Computed values

Calculations on Ca2RhSi2 (C2/m, No. 12) with r2SCAN meta-GGA yield an elastic constant (C44) of 58.2 GPa, an elastic constant (C55) of 45.1 GPa, an elastic constant (C66) of 54.9 GPa, an elastic constant (C15) of -18.0 GPa, an elastic constant (C25) of 6.1 GPa and an elastic constant (C35) of -6.0 GPa.
With r2SCAN meta-GGA, we obtain for Zr4N5 (C2/m, No. 12) an elastic constant (C46) of -7.8 GPa.
Calculations on denningite-type CuMnTe4O10 with r2SCAN+U yield an elastic constant (C11) of 63.7 GPa, an elastic constant (C12) of 37.8 GPa, an elastic constant (C13) of 34.1 GPa, an elastic constant (C33) of 198 GPa, an elastic constant (C44) of 33.7 GPa and an elastic constant (C66) of 26.1 GPa.
Calculations on sarcopside-type Fe3(PO4)2 with r2SCAN+U yield an elastic constant (C11) of 180 GPa, an elastic constant (C12) of 61.2 GPa, an elastic constant (C13) of 74.0 GPa, an elastic constant (C22) of 185 GPa, an elastic constant (C23) of 72.9 GPa and an elastic constant (C33) of 136 GPa.
With r2SCAN+rVV10, we obtain for C28H24N2S2 (P-1, No. 2) an elastic constant (C24) of -6.9 GPa, an elastic constant (C25) of 0.4 GPa, an elastic constant (C26) of -0.9 GPa, an elastic constant (C34) of 0.1 GPa, an elastic constant (C35) of 0.5 GPa and an elastic constant (C36) of 1.6 GPa.
Calculations on MoNi2Zn (P4/mmm, No. 123) with r2SCAN meta-GGA yield an elastic constant (C11) of 371 GPa, an elastic constant (C12) of 105 GPa, an elastic constant (C13) of 164 GPa, an elastic constant (C33) of 271 GPa, an elastic constant (C44) of 141 GPa and an elastic constant (C66) of 59.8 GPa.
Calculations on Cu4AuAl (C2/m) with r2SCAN meta-GGA yield an elastic constant (C44) of 40.2 GPa, an elastic constant (C55) of 40.2 GPa, an elastic constant (C66) of 50.3 GPa, an elastic constant (C15) of 26.4 GPa, an elastic constant (C25) of -31.2 GPa and an elastic constant (C35) of 6.8 GPa.
With r2SCAN meta-GGA, we obtain for Ag2Al3 (Immm) an elastic constant (C11) of 114 GPa, an elastic constant (C12) of 80.4 GPa, an elastic constant (C13) of 91.5 GPa, an elastic constant (C22) of 153 GPa, an elastic constant (C23) of 72.7 GPa and an elastic constant (C33) of 154 GPa.
Calculations on C16H10ClN3O2Zn (P21/m, No. 11) with r2SCAN+rVV10 yield an elastic constant (C44) of 4.2 GPa, an elastic constant (C55) of 15.0 GPa, an elastic constant (C66) of 11.4 GPa, an elastic constant (C15) of -14.4 GPa, an elastic constant (C25) of -3.7 GPa and an elastic constant (C35) of -0.8 GPa.
Calculations on GdNiO2 (C2/m, No. 12) with r2SCAN+U yield an elastic constant (C46) of -6.8 GPa.
Calculations on RbLi6SbO6 (R-3m, No. 166) with r2SCAN meta-GGA yield an elastic constant (C11) of 177 GPa, an elastic constant (C12) of 66.7 GPa, an elastic constant (C13) of 43.3 GPa, an elastic constant (C33) of 218 GPa, an elastic constant (C44) of 64.9 GPa and an elastic constant (C14) of 14.9 GPa.
With r2SCAN meta-GGA, we obtain for SrCuGa6 (P4/mmm, No. 123) an elastic constant (C11) of 102 GPa, an elastic constant (C12) of 49.0 GPa, an elastic constant (C13) of 44.6 GPa, an elastic constant (C33) of 138 GPa, an elastic constant (C44) of 38.1 GPa and an elastic constant (C66) of 30.7 GPa.
Calculations on Cu6OF11 (P1, No. 1) with r2SCAN meta-GGA yield an elastic constant (C44) of 40.2 GPa, an elastic constant (C55) of 37.0 GPa, an elastic constant (C66) of 81.5 GPa, an elastic constant (C14) of -1.3 GPa, an elastic constant (C15) of -21.4 GPa and an elastic constant (C16) of -4.8 GPa.
Calculations on MnN (Pmmn) with r2SCAN meta-GGA yield an elastic constant (C11) of 148 GPa, an elastic constant (C12) of 98.7 GPa, an elastic constant (C13) of 89.6 GPa, an elastic constant (C22) of 174 GPa, an elastic constant (C23) of 78.1 GPa and an elastic constant (C33) of 89.5 GPa.
With r2SCAN meta-GGA, we obtain for Y6CoS5 (C2/m, No. 12) an elastic constant (C11) of 152 GPa, an elastic constant (C12) of 43.3 GPa, an elastic constant (C13) of 53.2 GPa, an elastic constant (C22) of 146 GPa, an elastic constant (C23) of 51.2 GPa and an elastic constant (C33) of 140 GPa.
Calculations on Ta2Mo (I4/mmm) with r2SCAN meta-GGA yield an elastic constant (C11) of 356 GPa, an elastic constant (C12) of 154 GPa, an elastic constant (C13) of 161 GPa, an elastic constant (C33) of 342 GPa, an elastic constant (C44) of 40.3 GPa and an elastic constant (C66) of 40.9 GPa.